| Formula | Symmetry | System | Functional | ΔE vs. the undeformed cell [meV/atom] | Uniaxial stress (+ tensile, − compressive) [GPa] |
|---|---|---|---|---|---|
| As5 B1 Ga2 In2 | Cm | -2% uniaxial strain parallel to [100] | r2SCAN | 3.904 | -2.712 |